First-principles data

| Compound | experiment | Functional | Lattice constant a [Å] | Unit-cell parameter c [Å] | Density [g/cm^3] | Average nearest-neighbour interatomic distance [Å] | Shortest center-to-vertex distance in the Mn coordination polyhedron [Å] | d_max from Mn to its first coordination shell [Å] |
|---|---|---|---|---|---|---|---|---|
| hexagonal Mn5Ge3 | a = 7.184, c = 5.05 Å (hexagonal) | DFT-PBEsol | 7.023 | 4.883 | 7.843 | 2.424 | 2.418 | 2.985 |